DFT results

Compound, Method, Remark, Result
Cu3Ti/amorphous Al2O3 interface, r2SCAN meta-GGA, a learned potential made the glass, separated-electrode WF 3.837 eV; W_sep (unrelaxed) 1.979 J m-2
"crystalline Re3Cu/amorphous HfO2 interface, interfacial oxygen 7 nm⁻²", r2SCAN meta-GGA, a learned potential made the glass, separated-electrode WF 6.002 eV; W_sep (unrelaxed) 1.840 J m-2
largely disordered AlPt on amorphous ZrO2 with 2 O/nm² between them, r2SCAN meta-GGA, a learned potential made the glass, separated-electrode WF 4.721 eV; W_sep (unrelaxed) 3.457 J m-2
crystalline Zr3TaN4 on amorphous Al2O3 with 2 O/nm² between them, r2SCAN meta-GGA, a learned potential made the glass, separated-electrode WF 4.674 eV; W_sep (unrelaxed) 3.370 J m-2
"largely disordered MoSr/amorphous Al2O3 interface, interfacial oxygen 4.5 nm⁻²", r2SCAN meta-GGA, a learned potential made the glass, separated-electrode WF 2.813 eV
"largely disordered Ta3Sr/amorphous Al2O3 interface, interfacial oxygen 7 nm⁻²", r2SCAN meta-GGA, a learned potential made the glass, separated-electrode WF 2.815 eV
largely disordered AuLa on amorphous HfSiO4, r2SCAN meta-GGA, a learned potential made the glass, separated-electrode WF 2.579 eV; W_sep (unrelaxed) 2.806 J m-2
Hf3Si/amorphous HfO2 interface, r2SCAN meta-GGA, a learned potential made the glass, separated-electrode WF 3.47 eV; W_sep (unrelaxed) 3.58 J m-2